When IrRuMg4Si2 (P-6m2, No. 187) is calculated with r2SCAN meta-GGA, the electrons per atom (filled shells, Ru 4d) is 7.9, the band centre from the Fermi level (filled shells, Ru 4d) is -2.12 eV, the electrons per atom (filled shells, Ir 5d) is 8.5, the band centre from the Fermi level (filled shells, Ir 5d) is -3.12 eV, the electrons per atom (filled shells, Si 3p) is 3.3 and the band centre from the Fermi level (filled shells, Si 3p) is -3.51 eV.